r²SCAN with hybrid band edges predicts that amorphous Ti0.8Nd0.2O1.9 on GaN (remark: a learned potential made the glass; this method failed a lab check: barrier for electrons; 4f levels left out) has a ΔE$_{c}$ (Ti$_{0.8}$Nd$_{0.2}$O$_{1.9}$ relative to GaN) of 0.722 eV.
r²SCAN+rVV10 gives the (100) face of γ-copper monobromide a specific surface energy of 0.24 J m-2.
HSE06+SOC predicts that dibismuth tritelluride (Bi$_{2}$Te$_{3}$) in C2/m, no. 12 has an undoped σ/τ along the least conducting axis at 300 K of 0.11 ×10¹⁸ per Ω m s, an undoped σ/τ along the least conducting axis at 600 K of 1.1 ×10¹⁸ per Ω m s and an undoped σ/τ along the least conducting axis at 900 K of 3.0 ×10¹⁸ per Ω m s.
r²SCAN+U+rVV10 shifted to the HSE06 gap predicts that Cr(NH$_{3}$)$_{3}$Br$_{3}$ in P$\bar{1}$, no. 2 has a refractive index in the long-wavelength limit of 1.82, an electronic contribution to the dielectric constant of 3.30, a refractive index at a wavelength of 589 nm of 1.86, a static electronic birefringence of 0.014, an optical birefringence at 589 nm of 0.015 and an Abbe number (ν$_{d}$) of 22.
HSE predicts that CsK$_{2}$BiF$_{6}$ in R3, no. 146 (at 3 GPa) has a calculated direct band gap of 6.238 eV.
r²SCAN predicts that ZnGaCr4S8 in F-43m has an imaginary dielectric function ε$_{2}$ (interband only) at 0.5 eV of 2.7, an imaginary dielectric function ε$_{2}$ (interband only) at 0.75 eV of 4.0, an imaginary dielectric function ε$_{2}$ (interband only) at 1 eV of 1.8, an imaginary dielectric function ε$_{2}$ (interband only) at 1.25 eV of 0.38, an imaginary dielectric function ε$_{2}$ (interband only) at 1.5 eV of 0.32 and an imaginary dielectric function ε$_{2}$ (interband only) at 2 eV of 2.2.
r²SCAN gives Li$_{4}$Sc$_{3}$GaS$_{8}$ in R$\bar{3}$m, no. 166 a cell volume per atom of 17.6 Å³/atom.
r²SCAN with HSE06 band edges gives a Pd$_{3}$B/Ga$_{2}$AsSb(001) stack (remark: this method failed its lab check) a Φ$_{Bn}$ of 0.22 eV and a Φ$_{Bp}$ of 0.20 eV.
r²SCAN predicts that LaIrCuGe$_{2}$ in I$\bar{4}$m2, no. 119 has a Fermi-level DOS including spin-orbit effects of 0.49 per eV per atom.
the study of adsorption in HSE06 (starting from r²SCAN+rVV10's structures) gives the (20$\bar{1}$) face of BiSb$_{3}$Se$_{6}$ in P2$_{1}$/m, no. 11 (slab: large) an energy of adsorption of CO from the Heyd–Scuseria–Ernzerhof (HSE06) functional of -0.02 eV.
GGA-PBEsol gives BaAuGa$_{2}$Si in I4mm, no. 107 a minimum optical phonon frequency ω$_{min}$ at the Γ point (imaginary modes negative) of 83.65 cm-1, a ρ$_{ph}$(300 K) in the ab plane of 24.76 μΩ-cm, a ρ$_{c}$ (phonon-limited, 300 K) of 44.71 μΩ-cm, an electron-phonon coupling parameter of 0.522 and an electron mean free path at 300 K of 6.757 nm.
HSE predicts that ZnCoPdO$_{4}$ in Imma, no. 74 has a calculated electronic band gap of 1.14 eV.
Boltzmann equation in r²SCAN predicts that Cs$_{2}$PbGe in P$\bar{4}$2c, no. 112 (temperature: 300) has an avg. lattice thermal conductivity (LTC) at 300 K with the r2SCAN meta-GGA of 0.19 W/(m K), a r2SCAN BTE phonon thermal conductivity κ$_{ph}$ in the direction of poorest heat conduction at 300 K of 0.19 W/(m K), a lattice thermal conductivity anisotropy ratio κ$_{max}$/κ$_{min}$ at 300 K (BTE, r2SCAN) of 1.12, an average relative linewidth ⟨Γ/ω⟩ at 300 K from the r2SCAN phonon Boltzmann equation of 6.10 % and a fractional contribution of intermode tunnelling to κ$_{ph}$ at T = 300 K from the phonon Boltzmann equation in r2SCAN of 49.00 %.
r²SCAN+rVV10 predicts that C11H17N3O3 in Pc has a calculated smallest direct band-gap energy E$_{g}$,dir of 3.60 eV.
r²SCAN shifted to the HSE06 gap+SOC gives Cd$_{4}$Al$_{6}$PoO$_{12}$ in I$\bar{4}$3m, no. 217 a photon energy at which the direct absorption coefficient reaches 10 μm⁻¹ of 3.83 eV, an α$_{direct}$ at λ = 589 nm of 0.00 per μm and a maximum theoretical PV efficiency for a 0.5-micrometer-thick absorber (direct absorption only) of 5.0 %.
SG4 gives Ba$_{3}$SrPt$_{3}$ in R$\bar{3}$, no. 148 a mean density of states in a window of roughly ±0.4 eV centred on E$_{F}$ of 0.491 states/eV per atom.